Calculated properties

* W-Cr-Pt compound WCrPt14 in P4/mmm: r2SCAN largest local spin moment inside an integration sphere 3.01 μB
* strontium ruthenium nitride (Sr5Ru2N7) in P-1: r2SCAN largest local spin moment inside an integration sphere 0.67 μB
* Ce-Zn compound CeZn5 in P6/mmm: r2SCAN largest local spin moment inside an integration sphere 0.99 μB
* sodium protactinium uranium selenide (Na2PaUSe4) in P2/m: r2SCAN+rVV10 largest local spin moment inside an integration sphere 2.62 μB
* Hf-Fe-In compound Hf6FeIn2 in P-62m: r2SCAN largest local spin moment inside an integration sphere 1.37 μB
* cesium silver cerium bromide (CsAgCeBr5) in C2/c: r2SCAN+U largest local spin moment inside an integration sphere 1.01 μB, avg. spin splitting (VBM − 1 eV to VBM) 0.003 eV, splitting between spin-up and spin-down bands averaged over the bottom 1 eV of empty states 0.005 eV, energy change from the most favourable altermagnetic order to the most favourable competing order 0.0 meV per magnetic atom
* lanthanum iron nitride (La2FeN2) in I4/mmm: r2SCAN largest local spin moment inside an integration sphere 2.38 μB
* cubic Ni-I boracite (Ni3B7O13I): r2SCAN+U largest local spin moment inside an integration sphere 1.69 μB, avg. spin splitting (VBM − 1 eV to VBM) 0.009 eV, splitting between spin-up and spin-down bands averaged over the bottom 1 eV of empty states 0.00 eV, energy change from the most favourable altermagnetic order to the most favourable competing order 1.0 meV per magnetic atom
* K2ReBr4Cl2 in C2/m: r2SCAN+rVV10 largest local spin moment inside an integration sphere 1.82 μB
* V-Fe-Zn compound V5Fe4Zn in P4/mmm: r2SCAN largest local spin moment inside an integration sphere 2.59 μB
* Y-Mg-Co compound YMg2Co in Cmcm: r2SCAN largest local spin moment inside an integration sphere 1.50 μB
* Sr-Co-Ga compound SrCo2Ga in R-3m: r2SCAN largest local spin moment inside an integration sphere 1.67 μB
* copper iron chloride (CuFeCl4) in P-42c: r2SCAN+U+rVV10 largest local spin moment inside an integration sphere 3.83 μB, energy change from the most favourable altermagnetic order to the most favourable competing order -1.7 meV per magnetic atom
* Ti-Co-Zn compound TiCoZn in Cmcm: r2SCAN largest local spin moment inside an integration sphere 0.72 μB
* thallium gadolinium telluride (TlGdTe2) in R-3m: r2SCAN+rVV10 largest local spin moment inside an integration sphere 7.03 μB
* calcium lanthanum molybdenum oxide (Ca2LaMoO6) in P-1: r2SCAN+U largest local spin moment inside an integration sphere 0.53 μB
* potassium cobalt molybdenum oxide (K4CoMo4O15) in P-1: r2SCAN+U largest local spin moment inside an integration sphere 2.62 μB
* Ca-Fe-Al compound CaFe2Al9 in P6/mmm: r2SCAN largest local spin moment inside an integration sphere 1.03 μB
* CuInV4S8 in I-4m2: r2SCAN largest local spin moment inside an integration sphere 1.70 μB, energy change from the most favourable altermagnetic order to the most favourable competing order -20 meV per magnetic atom
* LaCuTa2O7Br in P4/mmm: r2SCAN+U largest local spin moment inside an integration sphere 0.64 μB
* Ag2PdGaF6 in P-1: r2SCAN largest local spin moment inside an integration sphere 0.80 μB
* calcium cobalt niobium oxide (Ca3CoNb2O9) in P21/c: r2SCAN+U largest local spin moment inside an integration sphere 2.62 μB, avg. spin splitting (VBM − 1 eV to VBM) 0.009 eV, splitting between spin-up and spin-down bands averaged over the bottom 1 eV of empty states 0.016 eV
* Fe2ZrF8 in C2/m: r2SCAN+U largest local spin moment inside an integration sphere 3.43 μB
* lithium thallium manganese bromide (LiTlMnBr6) in P312: r2SCAN+U+rVV10 largest local spin moment inside an integration sphere 4.51 μB